Computed values

## InGaO₃ (R3c)
GGA-PBE results
conventional cell volume (hexagonal axes): 345.3 Å³
number of atoms in the cell: 30

## TiSiAs (P4/nmm)
r2SCAN meta-GGA results
unit cell volume: 94.26 Å³
number of formula units Z: 2

## Be₂Hg₂STe₃ (Pmm2)
MS-PBEl results
unit cell volume: 210.3 Å³
number of formula units Z: 1

## rock salt cadmium sulfide (Fm3̄m)
GGA-PBE results
unit cell volume: 167.0 Å³
number of atoms in the cell: 8

## InAlO₂ (R3̄m)
r2SCAN meta-GGA results
unit-cell volume (hexagonal axes): 140.5 Å³
number of formula units Z: 3

## Zn₄Si₄Bi₆SbP (P1)
PET-OMat-S+D3(BJ) (machine-learned potential) results
volume of the unit cell (16 atoms): 453.3 Å³

## α-titanium nitride bromide
HSE06+D3 results
volume of the unit cell (Z = 2): 104.8 Å³

## HfSnTeSSe₂ (P1)
GGA-PBE results
unit cell volume (Z = 1): 215.0 Å³

## KCaPdSb (Pnma)
r2SCAN meta-GGA results
unit cell volume: 454.1 Å³
number of formula units Z: 4

## MoW₃Pt₆Au₆ (I4mm)
MACE-MPA-0 (machine-learned potential) results
unit cell volume: 535.4 Å³
number of formula units Z: 2

## Mg₂BeCd₃Te₆ (P3m1)
r2SCAN meta-GGA results
unit-cell volume: 392.2 Å³
number of formula units Z: 1

## Ga₃Al₃Sb₂PAs₃ (Cm)
HSE06 hybrid DFT results
unit cell volume: 583.1 Å³
number of formula units Z: 2

## SrCa₂Ga₆ (P6/mmm)
r2SCAN meta-GGA results
unit cell volume (Z = 1): 214.1 Å³

## Ga₄AlP₄As (Imm2)
DFT-LDA results
conventional cell volume: 409.1 Å³
number of atoms in the cell: 20
volume per atom: 20.46 Å³

## Pt2Si (Fm-3m)
DFT-LDA results
volume of the unit cell: 181.0 Å³
number of atoms in the cell: 12

## BaNiCl6 (R-3m)
PET-OMAD-S (machine-learned potential) results
cell volume (hexagonal axes, Z = 3): 558.4 Å³

## Ce₂AgAuSi₂ (P3m1)
MACE-MPA-0 (machine-learned potential) results
volume of the unit cell (Z = 1): 133.0 Å³
volume per atom: 22.17 Å³

## Ru₃GeSi₂ (P4/mmm)
PET-MAD-S 1.6 (machine-learned potential) results
unit-cell volume (6 atoms): 76.83 Å³

## Rb2BiNbO6 (Amm2)
r2SCAN meta-GGA results
unit cell volume (40 atoms): 579.2 Å³

## BiSbSe3 (Pnma)
GGA-PBE results
cell volume V: 600.6 Å³
number of formula units Z: 4

## silver tetrabromomercurate (Ag₂HgBr₄) (I4̄)
r2SCAN meta-GGA results
volume of the conventional unit cell: 444.6 Å³
number of formula units Z: 2
volume per atom: 31.76 Å³

## PbSi₅ (P3m1)
MACE-MPA-0 (machine-learned potential) results
unit-cell volume (6 atoms): 140.8 Å³
volume per atom: 23.46 Å³

## Sc₄Zr₂ZnGaC₂ (I4/mmm)
HSE06 hybrid DFT results
unit-cell volume (20 atoms): 358.3 Å³
volume per atom: 17.91 Å³

## La4PTe3 (R-3m)
r2SCAN meta-GGA results
cell volume V (hexagonal axes, 24 atoms): 780.7 Å³

## iron(II) perrhenate (FeRe₂O₈) (Pmn2₁)
r2SCAN+U results
unit cell volume (Z = 2): 393.1 Å³

## VCuGa2 (P4/mmm)
HSE06 hybrid DFT results
cell volume: 53.83 Å³
number of atoms in the cell: 4

## MnAl₂ (P6/mmm)
GGA-PBEsol results
remark: not the ground state
cell volume: 40.11 Å³
number of formula units Z: 1

## shandite-type Ni₃Sn₂S₂
GGA-PBE results
conventional cell volume (hexagonal axes): 352.1 Å³
number of atoms in the cell: 21
volume per atom: 16.77 Å³

## C₈H₁₂Cl₆N₄O₂Re (P2₁/c)
r2SCAN+rVV10 results
volume of the unit cell: 811.8 Å³
number of atoms in the cell: 66

## ZrMnSb (P4/nmm)
N12 results
unit cell volume: 107.5 Å³
number of atoms in the cell: 6

## TaVC (P3m1)
r2SCAN meta-GGA results
cell volume V (Z = 1): 37.18 Å³
volume per atom: 12.39 Å³

## Sn₂As₂STe₄ (C2/m)
rev-vdW-DF2 results
unit-cell volume: 507.5 Å³
number of formula units Z: 2
volume per atom: 28.20 Å³